1. TiZn2Al in P4/mmm: PET-OMAD-S (machine-learned potential) volume of the unit cell 58.44 Å³, number of formula units Z 1, volume per atom 14.61 Å³
2. Cd3AsAt3 in Pm: r2SCAN+rVV10 unit cell volume 267.3 Å³, number of atoms in the cell 7
3. LaScIn2N4 in C2/m: PET-OMat-S+D3(BJ) (machine-learned potential) unit-cell volume (16 atoms) 219.6 Å³
4. Mg3CoAl9Si5 in P-62m: GGA-PBE volume of the conventional unit cell (Z = 1) 298.1 Å³
5. AgSbF4 in Cmmm: GGA-PBEsol conventional cell volume (Z = 2) 206.4 Å³, volume per atom 17.20 Å³
6. HfGaAl in P-6m2: DFT-LDA unit cell volume (3 atoms) 49.81 Å³
7. h-LuMnO3 in P6_3cm: r2SCAN+U, at 300 K with vibrations unit-cell volume 362.4 Å³, number of formula units Z 6
8. W2Mo2Se3Te5 in P3m1: r2SCAN+rVV10 unit cell volume 285.0 Å³, number of formula units Z 1
9. Zr3As3Te in I-43m: r²SCAN unit cell volume 1305 Å³, number of formula units Z 8
10. C10H13N5O4 in P2_1: r2SCAN+rVV10 unit cell volume 569.6 Å³, number of formula units Z 2, volume per atom 8.900 Å³
11. Sc3CoIn2 in P4/mmm: GGA-PBEsol unit-cell volume 116.0 Å³, number of atoms in the cell 6
12. Sn2GeSi5 in Cm: GGA-PBE unit cell volume 388.8 Å³, number of formula units Z 2, volume per atom 24.30 Å³
13. AcFe2P2 in I4/mmm: r2SCAN+rVV10 unit cell volume 176.9 Å³, number of atoms in the cell 10
14. Zn3CdHgSeTe4 in Pm: Stillinger-Weber (force field) cell volume (20 atoms) 583.4 Å³
15. GaCl in C2/m: PET-OMAD-S+D3(BJ) (machine-learned potential) volume of the conventional unit cell (Z = 4) 202.5 Å³, volume per atom 25.31 Å³
16. Ru2RhAl3 in Cmmm: r²SCAN unit cell volume 158.7 Å³, number of formula units Z 2
17. Mo2NH in R-3m: GGA-PBEsol unit cell volume (hexagonal axes) 109.3 Å³, number of formula units Z 3
18. CsAu in Pm-3m: DFT-LDA unit cell volume 65.60 Å³, number of formula units Z 1
19. La2Y2PSbBi2 in P2/m: PET-MAD-S 1.6 (machine-learned potential) unit cell volume 252.3 Å³, number of atoms in the cell 8
20. BaSrHgAs2 in P3m1: SevenNet-l3i5 (machine-learned potential) unit cell volume (Z = 1) 158.5 Å³, volume per atom 31.70 Å³
21. VMnCo2Sb2 in P-4m2: r²SCAN unit cell volume 98.04 Å³, number of atoms in the cell 6
22. Zr3N in P6_322: r2SCAN+SOC conventional cell volume (8 atoms) 146.5 Å³, volume per atom 18.31 Å³
23. Te2S7 in C2: r2SCAN+rVV10 volume of the unit cell 494.1 Å³, number of atoms in the cell 18
24. Y2TiN2 in Pbcm: r²SCAN cell volume (80 atoms) 1222 Å³
25. Sb2AlP2As in Cm: PBE+D3(BJ) unit-cell volume 639.7 Å³, number of formula units Z 4
26. Na4Al3Ge3O12I sodalite: r²SCAN volume of the unit cell 772.3 Å³, number of atoms in the cell 46, volume per atom 16.79 Å³
27. SrPb2Te2Se in C2: PET-OMat-S (machine-learned potential) volume of the unit cell 826.3 Å³, number of atoms in the cell 24, volume per atom 34.43 Å³
28. AgZnAlTe3 in Cm: PET-OMat-S+D3(BJ) (machine-learned potential) volume of the unit cell (12 atoms) 354.0 Å³
29. Ti2SiO6 in P42/mnm: GGA-PBE volume of the unit cell 175.5 Å³, number of formula units Z 2
30. C30H14F10 in P-1: r2SCAN+rVV10 volume of the unit cell (Z = 1) 541.1 Å³
31. Si3P2 in C2/m: r²SCAN unit cell volume (20 atoms) 423.8 Å³
32. InNbO4 in P2/c: r2SCANh cell volume V 143.8 Å³, number of atoms in the cell 12